Calculated properties

Compound & Space group & Theory & Mean Bader atomic volume of potassium [Å^3] & Mean Bader atomic volume of calcium [Å^3] & Mean Bader atomic volume of copper [Å^3] & Mean Bader atomic volume of bromine [Å^3] \\
\hline
K2CaCuBr5 & Cmc21 & r2SCAN+rVV10 & 21.0 & 13.6 & 15.8 & 38.4 \\